* VCr5Mn6 intermetallic (space group Cmmm): r²SCAN V 3d PDOS at EF (states/eV/V atom) 0.31, Cr 3d PDOS at EF (states/eV/Cr atom) 0.68, Mn 3d PDOS at EF (states/eV/Mn atom) 0.19
* Ce4RuPt3 intermetallic (space group Pmm2): r²SCAN Ce 5d PDOS at EF (states/eV/Ce atom) 0.81, Ce 4f PDOS at EF (states/eV/Ce atom) 2.00, Ru 4d PDOS at EF (states/eV/Ru atom) 0.19, Pt 5d PDOS at EF (states/eV/Pt atom) 0.13
* LiScPtIn intermetallic (space group F-43m): r²SCAN Sc 3d PDOS at EF (states/eV/Sc atom) 1.29, Pt 5d PDOS at EF (states/eV/Pt atom) 0.26, In 5s PDOS at EF (states/eV/In atom) 0.021, In 5p PDOS at EF (states/eV/In atom) 0.81
* lanthanum platinum aluminum germanide La2Pt3Al4Ge (space group P-4m2): r²SCAN La 5d PDOS at EF (states/eV/La atom) 0.84, La 4f PDOS at EF (states/eV/La atom) 0.079, Pt 5d PDOS at EF (states/eV/Pt atom) 0.21, Al 3p PDOS at EF (states/eV/Al atom) 0.46, Ge 4s PDOS at EF (states/eV/Ge atom) 0.044, Ge 4p PDOS at EF (states/eV/Ge atom) 0.21
* Sr3PdCu3 (space group C2/m): r²SCAN Sr 4d PDOS at EF (states/eV/Sr atom) 0.46, Pd 4d PDOS at EF (states/eV/Pd atom) 0.15, Cu 3d PDOS at EF (states/eV/Cu atom) 0.059
* Sc6BTe5 (space group C2/m): r²SCAN Sc 3d PDOS at EF (states/eV/Sc atom) 0.42, B 2p PDOS at EF (states/eV/B atom) 0.014, Te 5s PDOS at EF (states/eV/Te atom) 0.001, Te 5p PDOS at EF (states/eV/Te atom) 0.019
* lithium silver germanide LiAg2Ge (space group Fm-3m): r²SCAN Ag 4d PDOS at EF (states/eV/Ag atom) 0.064, Ge 4s PDOS at EF (states/eV/Ge atom) 0.060, Ge 4p PDOS at EF (states/eV/Ge atom) 0.57
* Ag3ZnAl4 intermetallic (space group Immm): r²SCAN Ag 4d PDOS at EF (states/eV/Ag atom) 0.056, Zn 3d PDOS at EF (states/eV/Zn atom) 0.004, Al 3p PDOS at EF (states/eV/Al atom) 0.30
* Y4RhGa12 (space group Im-3m): r²SCAN Y 4d PDOS at EF (states/eV/Y atom) 0.35, Rh 4d PDOS at EF (states/eV/Rh atom) 0.29, Ga 4s PDOS at EF (states/eV/Ga atom) 0.048, Ga 4p PDOS at EF (states/eV/Ga atom) 0.19
* ScMgZn17 intermetallic (space group R3m): r²SCAN Sc 3d PDOS at EF (states/eV/Sc atom) 0.80, Zn 3d PDOS at EF (states/eV/Zn atom) 0.006
* Mg3Cu2Zn7 intermetallic (space group R-3m): r²SCAN Cu 3d PDOS at EF (states/eV/Cu atom) 0.047, Zn 3d PDOS at EF (states/eV/Zn atom) 0.005
* ZrCu3 intermetallic (space group Fm-3m): r²SCAN Zr 4d PDOS at EF (states/eV/Zr atom) 1.54, Cu 3d PDOS at EF (states/eV/Cu atom) 0.16